Computed values

| crystal | space group | method | remark | magnetic moment [μB/formula unit] |
|---|---|---|---|---|
| orthorhombic Eu₃Sc₂O₇ | Cmc2₁, no. 36 | r²SCAN | - | 6.27 |
| RhPSe | P213 | r²SCAN | - | 0.00 |
| Ti4MoN4 | I4/m | r²SCAN | - | 0.00 |
| tetragonal Na₂Ti₈Os₅Rh₄ | I4/mmm, no. 139 | r2SCAN+rVV10 | - | 0.00 |
| tetragonal HgBeTe₂ | I4̄2d, no. 122 | r2SCAN+rVV10 | - | 0.00 |
| tetragonal Pd₂NiGa | P4/mmm, no. 123 | r²SCAN | another spin order may be lower | 0.74 |
| GdFeO3-type YTiO₃ | - | r²SCAN | - | 1.0 |
| orthorhombic EuCoSn₃ | Cmmm, no. 65 | PBE+U | another spin order may be lower | 7.20 |
| monoclinic Na₃VCl₆ | C2, no. 5 | r2SCAN+U+rVV10 | - | 2.0 |
| tetragonal LaZnPO | P4/nmm, no. 129 | r2SCAN+rVV10 | - | 0.00 |
| monoclinic Mn₂VO₄ | Cm, no. 8 | r2SCAN+U | - | 0.00 |
| orthorhombic Fe₄O₅ | Cmcm, no. 63 | HSE | - | 4.58 |
| alpha-K₂AgF₄ | - | r²SCAN | the magnetic order is undecided | 1.00 |
| orthorhombic MgSnAsP | I2₁2₁2₁, no. 24 | HSEsol | - | 0.00 |
| hexagonal KNi₃S₃ | P6₃/m, no. 176 | r2SCAN+rVV10 | - | 0.00 |
| K2U2PuTe6 | C2/m | r2SCAN+rVV10 | - | 10.00 |
| triclinic NaYP₂S₆ | P1̄, no. 2 | r²SCAN | - | 0.00 |
| orthorhombic Co₂Cu₄AgAl | Pmm2, no. 25 | BEEF-vdW | another spin order may be lower | 2.01 |
| monoclinic Ba₂La₄Mg₃HfTa₂O₁₈ | P2₁/c, no. 14 | r²SCAN | - | 0.00 |
| orthorhombic LaMnSe₃ | Pnma, no. 62 | r²SCAN | - | 4.0 |
| cubic CrIn | Fd3̄m, no. 227 | LDA | - | 0.00 |
| GdIrGe | Pnma | r²SCAN | - | 0.00 |
| orthorhombic MnFeCo₃Ni₃ | Pmmm, no. 47 | GGA-PBE | another spin order may be lower | 9.33 |
| trigonal AlSiCN | P3m1, no. 156 | HSE | - | 0.00 |